Computed values

ordered HgS0.75Se0.25 (Pmm2) / PET-MAD-S 1.6 (machine-learned potential) / average volume per atom 27.0 Å^3/atom
Y2Cu2O2TeS (P4mm) / r2SCAN / electron band mass 0.48 mₑ
Na3Tm2ScSe6 (C2/m) / r2SCAN / hole effective mass along b 0.48 mₑ / mh* along a 0.48 mₑ / effective mass of holes along c* 4.0 mₑ
tetragonal Zr2Si(101)/cubic GaP(110) stack / r2SCAN+rVV10 / shortest nearest-neighbour distance across the interface 2.46 Å / interface dipole -1.17 eV
ZnO / SCAN / longitudinal sound speed cl 6.16 km s⁻¹ / transverse sound velocity 2.86 km s⁻¹ / Debye temperature TD 420 K; vs measured: longitudinal speed of sound = 6.4 km/s (300 K), transverse speed of sound = 2945 m/s (wurtzite), Debye temperature = 400 K (wurtzite, 300 K)
CuMgP2O7 (P-1) / HSE06 (remark: without scattering by spins) / κ_lat (a axis, 300 K, HSE06 BTE) 4.32 W/(m K) / κL along b at 300 K (BTE, HSE06) 4.72 W/(m K) / c-axis lattice thermal conductivity at 300 K from the Boltzmann transport equation with HSE06 3.30 W/(m K) / isotropic average of κl at 300 K in the absence of isotopic disorder (HSE06 Boltzmann transport calculation) 4.23 W/(m K) / HSE06 BTE lattice thermal conductivity κL in the best-conducting direction at 300 K 5.57 W/(m K)
Ni3Pd13 (Amm2) / r2SCAN / D_calc 11.28 g/cm^3 / E_compound − E_competing phases 20 meV atom⁻¹ / atomization energy per atom 4.20 eV/atom / density of states at the Fermi energy 0.86 per eV per atom
Si5H8Cl4 (I-4) / r2SCAN+rVV10 / occupation n_3p per Si atom 2.4 / occupation n_1s per H atom 1.1 / occupied H 1s band center relative to the valence band maximum -3.22 eV / occupation n_3p per Cl atom 5.4 / occupied Cl 3p band center relative to the valence band maximum -2.29 eV
MnTcBr6 (P-31m) / r2SCAN+U+rVV10 / electron band mass 5.80 mₑ
LiFeF5 (C2/c) / r2SCAN+U shifted to the HSE06 gap / index of refraction along c at a wavelength of 589 nm 1.58 / index of refraction along b at a wavelength of 589 nm 1.81 / refractive index n at 589 nm for polarisation normal to (100) 1.83
Li2Pr2Ge3 (Cmcm) / r2SCAN / bare Drude plasma energy 2.00 eV / minimum principal-axis bare plasma energy ħω_p,min 1.43 eV / energy of the lowest plasmon mode 14.35 eV / opaque-surface solar absorptance α_sol 52 % / daylight transmission at 10 nm thickness 24 % / bandwidth of hyperbolic dispersion 0.00 eV
ordered Ga0.625Al0.375Te0.125Se0.875 (P3m1), (0001) in-plane biaxial strain of -0.75% / r2SCAN+D3(BJ) (remark: without LO-TO splitting) / top zone-centre optical mode 462 cm-1
SrCuScTe2S (Cmcm), p-type carriers / r2SCAN+SOC (remark: The undoped crystal's own electrons and holes change the coefficient by 10 μV/K or more up to 10¹⁸ per cm³ at 600 K and up to 10¹⁹ at 900 K, and the second set's often at heavier doping and lower temperature too. Those values hang on the gap, and on giving electrons and holes the same relaxation time. r2SCAN usually makes a gap too narrow. HSE06 gives these bands a gap of 0.90 eV) / maximum PF/τ at 300 K 4.3 ×10¹⁰ W/(m K² s) / maximum PF/τ at 600 K 13 ×10¹⁰ W/(m K² s) / maximum PF/τ at 900 K 25 ×10¹⁰ W/(m K² s)
CsCe2AgSe4 (Cmcm) / r2SCAN+rVV10 / formation energy relative to the convex hull 0.0 meV atom⁻¹ / atomization energy per atom 4.68 eV/atom / D_calc 5.70 g/cm^3
RbPbAsCl6 (P312) / r2SCAN+rVV10 shifted to the HSE06 gap / static refractive index n(0) 1.93 / electronic part of the relative permittivity (εel) 3.73 / index of refraction at 589 nm 2.00 / long-wavelength refractive-index anisotropy 0.041 / birefringence Δn at 589 nm 0.047 / Abbe number (νd) 17
Tl2TcI4Br2 (C2/m) / r2SCAN+rVV10 / formation energy from the elements -0.58 eV/atom
Sc3RhIn3Sn2 (P-62m), (10-10) surface, 19.0 Å film / HISS / electronic density of states near the Fermi level (within about 0.2 eV) 0.261 states/eV per atom
TaV2Sb (Ama2) / r2SCAN / largest sphere-integrated spin magnetic moment 0.35 μB / average spin splitting within 1 eV below the valence band maximum 0.016 eV / average spin splitting in the lowest 1 eV of unoccupied states 0.016 eV / total energy of the lowest non-AM ordering minus that of the lowest AM ordering 0.5 meV per magnetic atom
HfZr2O (Pnna), (011) surface / r2SCAN / surface energy 1.92 J/m2
Ag2HgI4 (P-42m), Li incorporated on the Hg sublattice / HSE06 (remark: further charges may be stable) / (0/−) charge transition level above the VBM 0.19 eV / (0/−) charge transition level below the CBM 1.84 eV
Mn4AuGeC2 (P-6m2) / r2SCAN / calculated SOC-corrected band gap 0.00 eV
Cs2CoRhS4 (Fddd) / r2SCAN+rVV10 / formation energy relative to the convex hull 95 meV atom⁻¹ / atomization energy per atom 3.89 eV/atom / D_calc 4.12 g/cm^3
Al3ScO6 (R-3) / MACE-MPA-0 (machine-learned potential) / average volume per atom 9.9 Å^3/atom
Mg3Zn2As4 (C2/m) / HSE06 / calculated bandgap energy 0.00 eV